Calculated properties

Calculations on Ga3Ir4Co [I4/mmm, #139] with r²SCAN+SOC yield a Co orbital magnetic moment (spin quantization axis along c) of 0.092 μ_B and an orbital moment μL of Co for spins parallel to the a axis of 0.091 μ_B.
With r²SCAN+SOC, we obtain for HgFr2F5 [P4/mmm, #123] a Hg orbital magnetic moment (spin quantization axis along c) of 0.224 μ_B and an orbital moment μL of Hg for spins parallel to the a axis of 0.069 μ_B.
Calculations on Co6La12Sb [Im-3, #204] with r²SCAN+SOC yield a La orbital magnetic moment (spin quantization axis along c) of -0.002 μ_B, a Co orbital magnetic moment (spin quantization axis along c) of 0.037 μ_B, an orbital magnetic moment of lanthanum with spins along the b axis of -0.002 μ_B and an orbital magnetic moment of cobalt with spins along the b axis of 0.040 μ_B.
With r²SCAN+SOC, we obtain for CoNi2AgN [P4/mmm] an orbital moment μL of Ag for spins parallel to the a axis of -0.003 μ_B and an orbital moment μL of N for spins parallel to the a axis of 0.004 μ_B.